First-principles data

* Co4NiAl3 in No. 99, +1.12% shear, axes [001] and [100]: PBEsol+DMFT Sommerfeld coefficient γ 158.48 mJ/(mol K²)
* V4WC4 in No. 87: PBEsol+DMFT Sommerfeld coefficient γ 11.763 mJ/(mol K²)
* LaRuPbSi in No. 11, uniaxial strain ε = +1% along [010]: PBEsol+DMFT Sommerfeld coefficient γ 3.896 mJ/(mol K²)
* AlCo2 in Fd-3m: PBEsol+DMFT Sommerfeld coefficient γ 11.082 mJ/(mol K²)
* ScTiCoIn in No. 99: PBEsol+DMFT Sommerfeld coefficient γ 13.848 mJ/(mol K²)
* TiMo8 in No. 12, (100) face, 12.0 Å thin film: PBEsol+DMFT Sommerfeld coefficient γ 15.300 mJ/(mol K²)
* MgRuAl in Pmmm: PBEsol+DMFT Sommerfeld coefficient γ 8.235 mJ/(mol K²)
* La2PdPtGe2N2 in No. 115, uniaxial strain ε = +0.8% along [110]: PBEsol+DMFT Sommerfeld coefficient γ 6.888 mJ/(mol K²)